{"formula": "Fe3Co4Si(1 1 4)", "sg": "I4/mmm", "case": "Fe3Co4Si termination above Fe3Co4Si", "xc": "r²SCAN", "work function Φ [eV]": 4.85}
{"formula": "Ga4Al2As3P3", "sg": "P3m1", "xc": "r²SCAN", "remark": "without LO-TO splitting", "ω_max(Γ) [cm^-1]": 444}
{"formula": "RbBaPSe4", "sg": "P21/m", "xc": "r2SCAN+rVV10 shifted to the HSE06 gap", "static index of refraction (electronic only)": 2.21, "high-frequency dielectric constant ε_∞": 4.89, "real refractive index (589 nm)": 2.34, "birefringence in the long-wavelength limit": 0.063, "birefringence Δn at 589 nm": 0.110, "direct absorption edge (α = 1 μm⁻¹) [eV]": 2.57}
{"formula": "NbFeIr2", "sg": "P4/mmm", "xc": "r²SCAN", "stiffness matrix element C11 [GPa]": 377, "stiffness matrix element C12 [GPa]": 194, "stiffness matrix element C13 [GPa]": 206, "stiffness matrix element C33 [GPa]": 436, "stiffness matrix element C44 [GPa]": 162, "stiffness matrix element C66 [GPa]": 169}
{"formula": "amorphous GaScO3/4H-SiC gate stack", "xc": "dielectric-dependent PBE0", "remark": "a learned potential made the glass", "theoretical E_g,ins [eV]": 5.43}
{"formula": "MnFeB2", "sg": "Amm2", "case": "+3% biaxial strain in the (001) plane", "xc": "AM05", "volume [Å3/atom]": 8.2}
{"formula": "amorphous Hf18.18Si18.18N18.18O45.45", "case": "Zn atom occupying a Si site, site average", "xc": "HSE", "remark": "this method missed its lab check in oxides; a learned potential made the glass", "vertical defect level above E_v, charge state -1 to -2 [eV]": 2.76, "vertical charge transition level below the CBM, charge -1 to -2 [eV]": 1.58}
{"formula": "GaHf3Zr3TaO16", "sg": "P1", "xc": "r²SCAN", "formation energy [eV atom⁻¹]": -3.45}
{"formula": "Rb2HfO3", "sg": "Cmcm", "xc": "r²SCAN", "theoretical band gap [eV]": 4.22}
{"formula": "TiPd3", "sg": "P63/mmc", "xc": "r²SCAN", "absorptive part of the interband relative permittivity at 3 eV": 26, "absorptive part of the interband relative permittivity at 5 eV": 6.5}
{"formula": "KCuZrS3", "sg": "Cmcm", "case": "Al on Zr's site, in the growth that favours it most", "xc": "r2SCAN with HSE06 band edges", "formation energy (charge 0, Fermi level at VBM) [eV]": 1.58, "formation energy (charge -1, Fermi level at VBM) [eV]": 1.59}
{"formula": "rhombohedral bismuth telluride", "case": "Mn atom occupying a Bi lattice site, 1 out of 14", "xc": "rVV10", "total spin magnetic moment of the cell [Bohr magnetons]": 4, "maximum site-projected spin moment [Bohr magnetons]": 3.916}